| crystal | symmetry | theory | remark | energy relative to the Pmma phase [meV/atom] |
|---|---|---|---|---|
| orthorhombic LaZrNO2 | I2_12_12_1 | r2SCAN+rVV10 | doubtful: it includes the strain energy of another functional's geometry | -139.3 |